cubic perovskite YRh3B by r²SCAN -> magnetic moment 0.11 μB per atom
ZB GaAs, V_Ga defect by HSE (remark: v_Ga can rearrange into a lower defect; another spin is within 0.1 eV) -> net spin moment (charge 0) 3 μB
tetragonal RhAuZn2 in P4/mmm by r²SCAN -> bulk modulus 169 GPa
tetragonal Ca3ZnGa2 in P4/mmm by r²SCAN -> volume 24.3 Å³ per atom
monoclinic Zn2HfF8 in C2/m by r²SCAN -> nearest neighbours (Zn–F) 1.95 Å, nearest neighbours (Hf–F) 2.00 Å
tetragonal Ta4Nb3Cr in P4/mmm by r²SCAN -> field gradient Vzz (Cr) -1.45 ×10²¹ V/m², field gradient's asymmetry (Cr) 0.00, quadrupole coupling size (Cr) 5.27 MHz, highest NQR line (Cr) 2.63 MHz
monoclinic AgCdO2 in C2/m by r²SCAN -> elastic constant (C44) 32.6 GPa, elastic constant (C55) 38.0 GPa, elastic constant (C66) 36.0 GPa, elastic constant (C15) 3.2 GPa, elastic constant (C25) 14.6 GPa, elastic constant (C35) 4.1 GPa
AlScN2 in P-4m2 by HSE -> theoretical band gap 3.39 eV